First-principles data

orthorhombic Cs₂ReO₃Cl₃ (Pnma, #62)
functional: HSE06
calculated band gap: 3.59 eV

ZnAlPSe (R3m)
functional: HSE06
calculated band gap: 2.93 eV

monoclinic AgIn₂Ga (Cm, #8)
functional: HSE06
calculated band gap: 0.00 eV

cubic Ag₃PSe₄ (P-43m, #215)
functional: HSE06
remark: doubtful
calculated band gap: 0.24 eV

trigonal Gd₃Te₂Se (P-3m1, #164)
functional: r2SCAN
remark: not the ground state
calculated band gap: 0.00 eV

monoclinic MgCl₂·10H₂O (C2/m, #12)
functional: r2SCAN+rVV10
calculated band gap: 5.59 eV

monoclinic Rb₂ScPuS₄ (P2/m, #10)
functional: HSE06
calculated band gap: 2.24 eV

triclinic PaHCl₆ (P-1, #2)
functional: HSE06
calculated band gap: 4.10 eV